With rVV10, we obtain for MoPtS3Se (space group Pm) a unit-cell volume (6 atoms) of 126.6 Å³ and a volume per atom of 21.10 Å³.